DFT results

Q: What does r²SCAN+rVV10 give for rock salt cadmium telluride?
A: The mean Bader charge (Cd) is 0.68 e and the mean Bader charge (Te) is -0.68 e.

Task: estimate the r²SCAN result for PdAu6Al2 [C2/m].
Answer: mean Bader charge (Pd) -0.57 e, mean Bader charge (Au) -0.57 e and mean Bader charge (Al) 1.99 e